Within r²SCAN, BiVO4 (space group P213) is found to have a cell volume (Z = 4) of 343.9 Å³ and a volume per atom of 14.33 Å³. Er2PdSi3 (space group P6/mmm) was studied in r²SCAN, where its volume of the conventional unit cell (12 atoms) equals 226.6 Å³ and its volume per atom equals 18.88 Å³. cubic perovskite KPbCl<sub>3</sub> was studied in PET-OMAD-S (machine-learned potential), where its cell volume V equals 175.5 Å³ and its number of formula units Z equals 1. ordered Mg<sub>0.75</sub>Hg<sub>0.25</sub>O (space group P-6m2, #187) was studied in revTPSS, where its conventional cell volume (8 atoms) equals 105.4 Å³. CIP (space group Pmmn) was studied in HSE06+D3, where its volume of the unit cell equals 221.2 Å³ and its number of formula units Z equals 2. NdMn<sub>2</sub>Ge<sub>2</sub> (space group I4/mmm, #139) was studied in r²SCAN, where its unit cell volume (10 atoms) equals 190.1 Å³ and its volume per atom equals 19.01 Å³. Gd2Bi4O9 (space group I4/m) was studied in r²SCAN, where its unit cell volume (Z = 4) equals 1124 Å³. Within GGA-PBEsol, TaWGe (space group P-62m) is found to have a volume of the conventional unit cell of 141.5 Å³ and a number of atoms in the cell of 9. Pt<sub>2</sub>CoNi (space group C2/m, #12) was studied in GGA-PBEsol, where its unit cell volume equals 104.3 Å³ and its number of formula units Z equals 2. Within GGA-PBEsol, Hf<sub>3</sub>PdCoCuAl<sub>3</sub> (space group P-6, #174) is found to have a unit cell volume of 143.3 Å³ and a number of formula units Z of 1. Ge<sub>4</sub>SiC (space group P3m1, #156) was studied in GFN1-xTB (tight binding), where its unit cell volume equals 117.8 Å³ and its number of atoms in the cell equals 6. PdSc<sub>6</sub>Se<sub>3</sub>S<sub>2</sub> (space group C2/m, #12) was studied in r²SCAN, where its unit cell volume (24 atoms) equals 467.5 Å³ and its volume per atom equals 19.48 Å³.